Simulation summary

Formula & Symmetry & Theory & Remark & Total spin moment [μB per formula unit] \\
\hline
HgScInSnS$_{6}$ & I4$_{1}$md & r²SCAN+rVV10 & - & 0.00 \\
Ti$_{2}$CrGa$_{2}$ & P4/mbm & PBEsol+SOC & another spin order may be lower & 1.43 \\
MnGe$_{2}$ & Fmmm & DFT (PBEsol) & another spin order may be lower & 1.00 \\
NdGaTe$_{2}$ & P2$_{1}$/m & r2SCAN meta-GGA & 4f moments left out & 0.00 \\
RbV$_{5}$S$_{8}$ & Cm & r2SCAN meta-GGA & - & 2.00 \\
NiIrO4 & Cmmm & r²SCAN+U & - & 0.00 \\
UO$_{2}$Br & Cmcm & r²SCAN+D3(BJ) & other calculations of this phase find no net moment & 1.0 \\
V$_{3}$S$_{3}$Se$_{2}$Te & P3m1 & rev-vdW-DF2 & another spin order may be lower & 2.25 \\
zirconium oxysulfide & Pmmn & DFT (PBE) & - & 0.00 \\
Zr$_{2}$TiAl$_{3}$ & P6$_{3}$/mmc & r2SCAN meta-GGA & - & 0.83 \\
Ti$_{5}$VRh$_{6}$ & P4/mmm & r2SCAN meta-GGA & - & 0.00 \\
Mg$_{24}$Zn$_{4}$CrV$_{3}$O$_{32}$ & I4/mmm & r²SCAN+U & the magnetic order is undecided & 1.00 \\
Ru$_{2}$Co & P$\bar{3}$m1 & DFT (PBE) & other calculations of this phase find no net moment & 1.25 \\
Eu(OH)$_{2}$Br & P2$_{1}$/m & r²SCAN+rVV10 & the magnetic order is undecided & 6.01 \\
Ru$_{3}$Si & P4/mmm & DFT (PBEsol) & - & 0.00 \\
Ni$_{2}$Pt$_{6}$Al & P4$_{2}$/mnm & r2SCAN meta-GGA & - & 2.40 \\
FeRh4Ga3 & P4/mmm & r2SCAN meta-GGA & - & 0.00 \\
Ta$_{2}$VO$_{6}$ & P4$_{2}$/mnm & PBE0 & - & 0.00 \\
FePtNiGa & F$\bar{4}$3m & DFT (PBEsol) & another spin order may be lower & 3.34 \\
Sr2MnO3Cl & P4/nmm & r²SCAN+U & - & 4.00 \\
CsScMnI$_{6}$ & P312 & HSE06 hybrid DFT & another spin order may be lower & 5.00 \\
YSc$_{2}$O$_{4}$ & Cmcm & r2SCAN meta-GGA & - & 0.00 \\
NaAgSe & Pca2$_{1}$ & r2SCAN meta-GGA & - & 0.00 \\
LaMnNi$_{3}$Cu & P6$_{3}$/mmc & r2SCAN meta-GGA & - & 4.43 \\